Computed values

r²SCAN+U gives F$_6$MnPd in R-3 a largest atomic moment of 2.55 μB, a magnetisation of 0.00 T and a lead of parallel spins over the best other order of -1 meV per magnetic atom.